{"compound": "Cu2C3S3", "space_group": "P-1", "method": "r2SCAN with spin–orbit coupling", "remark": "The undoped crystal's own electrons and holes change the coefficient by 10 μV/K or more up to 10²¹ per cm³ at 300 K, up to 10²¹ at 600 K and up to 10²¹ at 900 K, and the second set's often at heavier doping and lower temperature too. Those values, of which some even have their sign reversed, hang on the overlap, and on giving electrons and holes the same relaxation time. r2SCAN can close a real gap. HSE06 gives these bands no gap", "thermopower of the undoped material at 300 K assuming DOS-proportional scattering [uV/K]": -20, "thermopower of the undoped material at 600 K assuming DOS-proportional scattering [uV/K]": -39, "thermopower of the undoped material at 900 K assuming DOS-proportional scattering [uV/K]": -49}
{"compound": "HfCuGe", "space_group": "I4/mmm", "method": "r2SCAN with spin–orbit coupling", "remark": "The undoped crystal's own electrons and holes change the coefficient by 10 μV/K or more up to 10²¹ per cm³ at 300 K, up to 10²¹ at 600 K and up to 10²¹ at 900 K, and the second set's often at heavier doping and lower temperature too. Those values hang on the overlap, and on giving electrons and holes the same relaxation time. HSE06 gives these bands no gap", "thermopower of the undoped material at 300 K assuming DOS-proportional scattering [uV/K]": -3, "thermopower of the undoped material at 600 K assuming DOS-proportional scattering [uV/K]": -8, "thermopower of the undoped material at 900 K assuming DOS-proportional scattering [uV/K]": -11}
{"compound": "TlBSe3", "space_group": "Cc", "method": "r2SCAN with spin–orbit coupling", "remark": "The undoped crystal's own electrons and holes change the coefficient by 10 μV/K or more up to 10¹⁸ per cm³ at 900 K, and the second set's often at heavier doping and lower temperature too. Those values hang on the gap, and on giving electrons and holes the same relaxation time. r2SCAN usually makes a gap too narrow. HSE06 gives these bands a gap of 1.56 eV", "thermopower of the undoped material at 600 K assuming DOS-proportional scattering [uV/K]": -758, "thermopower of the undoped material at 900 K assuming DOS-proportional scattering [uV/K]": -483}
{"compound": "GaAlSb2", "space_group": "P-4m2", "method": "HSE06 with spin–orbit coupling", "thermopower of the undoped material at 600 K assuming DOS-proportional scattering [uV/K]": -597, "thermopower of the undoped material at 900 K assuming DOS-proportional scattering [uV/K]": -396}
{"compound": "Sr5P4", "space_group": "Cmce", "method": "HSE06 with spin–orbit coupling", "thermopower of the undoped material at 900 K assuming DOS-proportional scattering [uV/K]": 586}
{"compound": "red zinc diphosphide", "method": "r2SCAN with spin–orbit coupling", "thermopower of the undoped material at 900 K assuming DOS-proportional scattering [uV/K]": -350}
{"compound": "ZnIn2GeN4", "space_group": "I-42m", "method": "r2SCAN with spin–orbit coupling", "remark": "The undoped crystal's own electrons and holes change the coefficient by 10 μV/K or more up to 10¹⁹ per cm³ at 900 K, and the second set's often at heavier doping and lower temperature too. Those values hang on the gap, and on giving electrons and holes the same relaxation time. r2SCAN usually makes a gap too narrow. HSE06 gives these bands a gap of 1.54 eV", "thermopower of the undoped material at 600 K assuming DOS-proportional scattering [uV/K]": -581, "thermopower of the undoped material at 900 K assuming DOS-proportional scattering [uV/K]": -356}
{"compound": "ordered AgGe0.5Si0.5Te2", "space_group": "Fmm2", "method": "HSE06 with spin–orbit coupling", "thermopower of the undoped material at 300 K assuming DOS-proportional scattering [uV/K]": -481, "thermopower of the undoped material at 600 K assuming DOS-proportional scattering [uV/K]": -291, "thermopower of the undoped material at 900 K assuming DOS-proportional scattering [uV/K]": -224}
{"compound": "AgAuTe4", "space_group": "P2/c", "method": "HSE06 with spin–orbit coupling", "thermopower of the undoped material at 300 K assuming DOS-proportional scattering [uV/K]": -97, "thermopower of the undoped material at 600 K assuming DOS-proportional scattering [uV/K]": -66, "thermopower of the undoped material at 900 K assuming DOS-proportional scattering [uV/K]": -50}
{"compound": "HfCoAs", "space_group": "Pnma", "method": "r2SCAN with spin–orbit coupling", "remark": "The undoped crystal's own electrons and holes change the coefficient by 10 μV/K or more up to 10²¹ per cm³ at 300 K, up to 10²¹ at 600 K and up to 10²¹ at 900 K, and the second set's often at heavier doping and lower temperature too. Those values, of which some even have their sign reversed, hang on the overlap, and on giving electrons and holes the same relaxation time. r2SCAN can close a real gap. HSE06 gives these bands no gap", "thermopower of the undoped material at 300 K assuming DOS-proportional scattering [uV/K]": -30, "thermopower of the undoped material at 600 K assuming DOS-proportional scattering [uV/K]": -46, "thermopower of the undoped material at 900 K assuming DOS-proportional scattering [uV/K]": -40}
{"compound": "Ag3AsO4", "space_group": "P-43n", "method": "r2SCAN with spin–orbit coupling", "remark": "The undoped crystal's own electrons and holes change the coefficient by 10 μV/K or more up to 10²⁰ per cm³ at 300 K, up to 10²⁰ at 600 K and up to 10²¹ at 900 K, and the second set's often at heavier doping and lower temperature too. Those values, of which some even have their sign reversed, hang on the gap, and on giving electrons and holes the same relaxation time. r2SCAN usually makes a gap too narrow. HSE06 gives these bands a gap of 1.23 eV", "thermopower of the undoped material at 300 K assuming DOS-proportional scattering [uV/K]": -143, "thermopower of the undoped material at 600 K assuming DOS-proportional scattering [uV/K]": -104, "thermopower of the undoped material at 900 K assuming DOS-proportional scattering [uV/K]": -91}
{"compound": "ordered Mg0.2Cd0.8O", "space_group": "I-4", "method": "HSE06 with spin–orbit coupling", "thermopower of the undoped material at 900 K assuming DOS-proportional scattering [uV/K]": -863}
{"compound": "KInTe2", "space_group": "I4/mcm", "method": "r2SCAN with spin–orbit coupling", "remark": "The undoped crystal's own electrons and holes change the coefficient by 10 μV/K or more up to 10¹⁸ per cm³ at 900 K, and the second set's often at heavier doping and lower temperature too. Those values hang on the gap, and on giving electrons and holes the same relaxation time. r2SCAN usually makes a gap too narrow. HSE06 gives these bands a gap of 1.58 eV", "thermopower of the undoped material at 900 K assuming DOS-proportional scattering [uV/K]": -653}
{"compound": "Sb3AsS6", "space_group": "Pmc21", "method": "r2SCAN with spin–orbit coupling", "remark": "The undoped crystal's own electrons and holes change the coefficient by 10 μV/K or more up to 10¹⁸ per cm³ at 900 K, and the second set's often at heavier doping and lower temperature too. Those values hang on the gap, and on giving electrons and holes the same relaxation time. r2SCAN usually makes a gap too narrow. HSE06 gives these bands a gap of 1.42 eV", "thermopower of the undoped material at 600 K assuming DOS-proportional scattering [uV/K]": -849, "thermopower of the undoped material at 900 K assuming DOS-proportional scattering [uV/K]": -575}
{"compound": "MgMo3S4", "space_group": "P-1", "method": "r2SCAN with spin–orbit coupling", "remark": "The undoped crystal's own electrons and holes change the coefficient by 10 μV/K or more up to 10¹⁸ per cm³ at 900 K, and the second set's often at heavier doping and lower temperature too. Those values hang on the gap, and on giving electrons and holes the same relaxation time. r2SCAN usually makes a gap too narrow. HSE06 gives these bands a gap of 1.89 eV", "thermopower of the undoped material at 900 K assuming DOS-proportional scattering [uV/K]": -392}
{"compound": "Pd3Bi2Se2", "space_group": "C2/m", "method": "r2SCAN with spin–orbit coupling", "remark": "The undoped crystal's own electrons and holes change the coefficient by 10 μV/K or more up to 10²¹ per cm³ at 300 K, up to 10²¹ at 600 K and up to 10²¹ at 900 K, and the second set's often at heavier doping and lower temperature too. Those values, of which some even have their sign reversed, hang on the overlap, and on giving electrons and holes the same relaxation time. r2SCAN can close a real gap. HSE06 gives these bands no gap", "thermopower of the undoped material at 300 K assuming DOS-proportional scattering [uV/K]": -4, "thermopower of the undoped material at 600 K assuming DOS-proportional scattering [uV/K]": -5, "thermopower of the undoped material at 900 K assuming DOS-proportional scattering [uV/K]": -6}
{"compound": "Ge8Se7S", "space_group": "P-1", "method": "r2SCAN with spin–orbit coupling", "remark": "The undoped crystal's own electrons and holes change the coefficient by 10 μV/K or more up to 10¹⁸ per cm³ at 900 K, and the second set's often at heavier doping and lower temperature too. Those values hang on the gap, and on giving electrons and holes the same relaxation time. r2SCAN usually makes a gap too narrow. HSE06 gives these bands a gap of 1.39 eV", "thermopower of the undoped material at 600 K assuming DOS-proportional scattering [uV/K]": -702, "thermopower of the undoped material at 900 K assuming DOS-proportional scattering [uV/K]": -437}
{"compound": "Zr2Pd2InSb", "space_group": "I-42d", "method": "HSE06 with spin–orbit coupling", "thermopower of the undoped material at 300 K assuming DOS-proportional scattering [uV/K]": -628, "thermopower of the undoped material at 600 K assuming DOS-proportional scattering [uV/K]": -396, "thermopower of the undoped material at 900 K assuming DOS-proportional scattering [uV/K]": -314}
{"compound": "Ba2Zn2P2O", "space_group": "C2/m", "method": "HSE06 with spin–orbit coupling", "thermopower of the undoped material at 900 K assuming DOS-proportional scattering [uV/K]": -885}
{"compound": "Au2SbS2", "space_group": "C2/m", "method": "HSE06 with spin–orbit coupling", "thermopower of the undoped material at 600 K assuming DOS-proportional scattering [uV/K]": -929, "thermopower of the undoped material at 900 K assuming DOS-proportional scattering [uV/K]": -699}
{"compound": "LaMgGa", "space_group": "P-62m", "method": "HSE06 with spin–orbit coupling", "thermopower of the undoped material at 300 K assuming DOS-proportional scattering [uV/K]": 2, "thermopower of the undoped material at 600 K assuming DOS-proportional scattering [uV/K]": 2, "thermopower of the undoped material at 900 K assuming DOS-proportional scattering [uV/K]": 3}
{"compound": "YbMgSn", "space_group": "P-62m", "method": "r2SCAN with spin–orbit coupling", "remark": "The undoped crystal's own electrons and holes change the coefficient by 10 μV/K or more up to 10²¹ per cm³ at 300 K, up to 10²¹ at 600 K and up to 10²¹ at 900 K, and the second set's often at heavier doping and lower temperature too. Those values, of which some even have their sign reversed, hang on the overlap, and on giving electrons and holes the same relaxation time. r2SCAN can close a real gap; The holes are so heavy that they may hop rather than move in bands, which the calculation assumes", "thermopower of the undoped material at 300 K assuming DOS-proportional scattering [uV/K]": -72, "thermopower of the undoped material at 600 K assuming DOS-proportional scattering [uV/K]": -66, "thermopower of the undoped material at 900 K assuming DOS-proportional scattering [uV/K]": -65}
{"compound": "Cu3ScS3", "space_group": "R-3", "method": "r2SCAN with spin–orbit coupling", "remark": "The undoped crystal's own electrons and holes change the coefficient by 10 μV/K or more up to 10¹⁸ per cm³ at 900 K, and the second set's often at heavier doping and lower temperature too. Those values hang on the gap, and on giving electrons and holes the same relaxation time. r2SCAN usually makes a gap too narrow. HSE06 gives these bands a gap of 1.95 eV", "thermopower of the undoped material at 600 K assuming DOS-proportional scattering [uV/K]": 707, "thermopower of the undoped material at 900 K assuming DOS-proportional scattering [uV/K]": 493}
{"compound": "Al4SbAs3", "space_group": "P-43m", "method": "r2SCAN with spin–orbit coupling", "remark": "The undoped crystal's own electrons and holes change the coefficient by 10 μV/K or more up to 10¹⁸ per cm³ at 900 K, and the second set's often at heavier doping and lower temperature too. Those values hang on the gap, and on giving electrons and holes the same relaxation time. r2SCAN usually makes a gap too narrow. HSE06 gives these bands a gap of 1.21 eV", "thermopower of the undoped material at 600 K assuming DOS-proportional scattering [uV/K]": -765, "thermopower of the undoped material at 900 K assuming DOS-proportional scattering [uV/K]": -523}
{"compound": "chalcopyrite Ga2AsP", "space_group": "I-42d", "method": "r2SCAN with spin–orbit coupling", "thermopower of the undoped material at 900 K assuming DOS-proportional scattering [uV/K]": -206}
{"compound": "B1 titanium carbide", "method": "r2SCAN with spin–orbit coupling", "remark": "The undoped crystal's own electrons and holes change the coefficient by 10 μV/K or more up to 10²¹ per cm³ at 300 K, up to 10²¹ at 600 K and up to 10²¹ at 900 K, and the second set's often at heavier doping and lower temperature too. Those values, of which some even have their sign reversed, hang on the overlap, and on giving electrons and holes the same relaxation time. r2SCAN can close a real gap. HSE06 gives these bands no gap", "thermopower of the undoped material at 300 K assuming DOS-proportional scattering [uV/K]": -3, "thermopower of the undoped material at 600 K assuming DOS-proportional scattering [uV/K]": -4, "thermopower of the undoped material at 900 K assuming DOS-proportional scattering [uV/K]": -5}
{"compound": "Y4Te3Se4", "space_group": "C2/m", "method": "r2SCAN with spin–orbit coupling", "thermopower of the undoped material at 900 K assuming DOS-proportional scattering [uV/K]": -530}